compound  symmetry  theory  r2SCAN gap without SOC [eV]
orthorhombic strontium copper sulfide SrCu₂S₂  Pnma, orthorhombic  DFT (r2SCAN)  1.19
triclinic C₃₀H₃₀N₆O₄  P1̄, triclinic  DFT (r2SCAN)  0.23
trigonal strontium scandium neptunium oxide SrScNpO₆  P3̄1c, trigonal  DFT (r2SCAN)  1.47
orthorhombic LaBO₃  Ama2, orthorhombic  DFT (r2SCAN)  4.70